DFT results

TaVSe5 (space group Pmn21) was studied in rev-vdW-DF2 (remark: doubtful: the gap is so narrow that the bands may be inverted), where its hole mass (harmonic mean over directions) equals 0.733 m_e.

Rh2SbAsSe2 (space group P21) was studied in optB86b-vdW, where its hole mass (harmonic mean over directions) equals 0.336 m_e.